1. VCu₃ in P6₃/mmc: PBEsol unit cell volume 96.91 Å³, number of formula units Z 2
2. Ta3Zn2N2 in P63/mmc: r²SCAN unit cell volume (Z = 2) 182.6 Å³